Calculated properties

V4ZnC3 (space group P63/mmc)
functional: DFT-r2SCAN
E_hull: 47 meV per atom
cohesion energy: 5.89 eV/atom
density of states at the Fermi level: 0.41 per eV per atom
unrenormalized Sommerfeld coefficient γ_0: 7.68 mJ/(mol K²)
volumetric mass density: 6.12 g/cm^3

V3W2Ru (space group P4/mmm)
functional: DFT-r2SCAN
E_hull: 36 meV per atom
cohesion energy: 6.25 eV/atom
density of states at the Fermi level: 0.53 per eV per atom
unrenormalized Sommerfeld coefficient γ_0: 7.44 mJ/(mol K²)
volumetric mass density: 12.21 g/cm^3
heat of formation with spin-orbit effects included: -0.201 eV/atom

Y3Au8Al3 (space group C2/m)
functional: DFT-r2SCAN
E_hull: 5 meV per atom
cohesion energy: 4.37 eV/atom
density of states at the Fermi level: 0.40 per eV per atom
unrenormalized Sommerfeld coefficient γ_0: 13.2 mJ/(mol K²)
volumetric mass density: 11.67 g/cm^3
heat of formation with spin-orbit effects included: -0.795 eV/atom

Y6As2TeSe3 (space group C2/m)
functional: r2SCAN+rVV10
E_hull: 26 meV per atom
cohesion energy: 5.49 eV/atom
density of states at the Fermi level: 0.32 per eV per atom
unrenormalized Sommerfeld coefficient γ_0: 9.1 mJ/(mol K²)
volumetric mass density: 5.84 g/cm^3
heat of formation with spin-orbit effects included: -1.926 eV/atom

DyIr2B2 (space group Fddd)
functional: DFT-r2SCAN
remark: 4f levels left out
E_hull: 0.0 meV per atom
density of states at the Fermi level: 0.41 per eV per atom
unrenormalized Sommerfeld coefficient γ_0: 4.80 mJ/(mol K²)
volumetric mass density: 13.02 g/cm^3
heat of formation with spin-orbit effects included: -0.835 eV/atom

MgRhCu (space group Imma)
functional: DFT-r2SCAN
E_hull: 86 meV per atom
cohesion energy: 3.91 eV/atom
density of states at the Fermi level: 0.69 per eV per atom
unrenormalized Sommerfeld coefficient γ_0: 4.89 mJ/(mol K²)
volumetric mass density: 7.11 g/cm^3

Sr2Pt4Al3Ge (space group P-4m2)
functional: DFT-r2SCAN
E_hull: 51 meV per atom
cohesion energy: 5.10 eV/atom
density of states at the Fermi level: 0.45 per eV per atom
unrenormalized Sommerfeld coefficient γ_0: 10.6 mJ/(mol K²)
volumetric mass density: 9.36 g/cm^3
heat of formation with spin-orbit effects included: -0.981 eV/atom

YTi2 (space group Cmcm)
functional: DFT-r2SCAN
E_hull: 144 meV per atom
cohesion energy: 4.35 eV/atom
density of states at the Fermi level: 0.74 per eV per atom
unrenormalized Sommerfeld coefficient γ_0: 5.22 mJ/(mol K²)
volumetric mass density: 4.53 g/cm^3

Ni2GeSe3 (space group P-3m1)
functional: r2SCAN+rVV10
E_hull: 86 meV per atom
cohesion energy: 3.93 eV/atom
density of states at the Fermi level: 0.33 per eV per atom
unrenormalized Sommerfeld coefficient γ_0: 4.68 mJ/(mol K²)
volumetric mass density: 6.76 g/cm^3

PdV3S6 (space group P-1)
functional: DFT-r2SCAN
E_hull: 67 meV per atom
cohesion energy: 4.55 eV/atom
density of states at the Fermi level: 0.34 per eV per atom
unrenormalized Sommerfeld coefficient γ_0: 7.9 mJ/(mol K²)
volumetric mass density: 4.33 g/cm^3

Sr3Pd2O5 (space group Immm)
functional: DFT-r2SCAN
E_hull: 29 meV per atom
cohesion energy: 4.88 eV/atom
density of states at the Fermi level: 0.06 per eV per atom
unrenormalized Sommerfeld coefficient γ_0: 1.4 mJ/(mol K²)
volumetric mass density: 6.29 g/cm^3

MgGaAl3 (space group P21/m)
functional: DFT-r2SCAN
E_hull: 112 meV per atom
cohesion energy: 3.02 eV/atom
density of states at the Fermi level: 0.35 per eV per atom
unrenormalized Sommerfeld coefficient γ_0: 4.10 mJ/(mol K²)
volumetric mass density: 3.21 g/cm^3